Computed values

With rVV10, we obtain for RuBr3 (C2/m, No. 12) a unit cell volume of 422.5 Å³, a number of atoms in the cell of 16 and a volume per atom of 26.41 Å³. With HSE06+D3, we obtain for C2H8CdI2N4Se2 (P2_1/c, No. 14) a conventional cell volume of 1278 Å³ and a number of formula units Z of 4. With PET-MAD-S 1.6+D3(BJ) (machine-learned potential), we obtain for HfTi2GeO8 (Immm) a unit cell volume of 254.2 Å³, a number of formula units Z of 2 and a volume per atom of 10.59 Å³. With N12, we obtain for HfTa2Mo (P4/mmm, No. 123) a unit cell volume of 71.75 Å³, a number of atoms in the cell of 4 and a volume per atom of 17.94 Å³. With r2SCAN+SOC, we obtain for Ta2In (I4/mmm, No. 139) a volume of the conventional unit cell (6 atoms) of 114.5 Å³. Calculations on ScMnNS (P4/mmm, No. 123) with DFT-LDA yield a unit cell volume (4 atoms) of 49.71 Å³ and a volume per atom of 12.43 Å³. Calculations on rhombohedral NaNbO3 (R3c, No. 161) with GGA-PBE yield a cell volume (hexagonal axes, 30 atoms) of 370.1 Å³. With r2SCAN+U+rVV10, we obtain for TlFeCl4 (P21/m) a unit cell volume of 332.9 Å³ and a number of atoms in the cell of 12.